Compound	Symmetry	Functional	Remark	Result
Rb$_2$GeClI$_3$	Immm, No. 71	DFT-r2SCAN	-	unit-cell volume (14 atoms) 571.1 Å³
TiPtO4	Imm2	SevenNet-l3i5 (machine-learned potential)	-	volume of the unit cell (Z = 8) 534.7 Å³; volume per atom 11.14 Å³
Sr2MnZn2Sb2O2	I4/mmm	DFT-r2SCAN	-	unit cell volume (18 atoms) 356.9 Å³
anti-K2NiF4-type Ca$_4$As$_2$O	-	DFT-r2SCAN	-	cell volume 318.5 Å³; number of atoms in the cell 14
SRO	Imma, No. 74	DFT-r2SCAN	-	cell volume V 242.7 Å³; number of atoms in the cell 20
IrCo	R-3m	DFT-PBE	not the ground state	conventional cell volume (hexagonal axes, Z = 3) 77.52 Å³
Ca$_4$TiSiO$_8$	Cmmm, No. 65	mBEEF	-	volume of the unit cell 324.7 Å³; number of formula units Z 2; volume per atom 11.60 Å³
cinnabar HgTe	P3121	PET-MAD-S 1.6 (machine-learned potential)	-	unit cell volume 199.8 Å³; number of atoms in the cell 6; volume per atom 33.30 Å³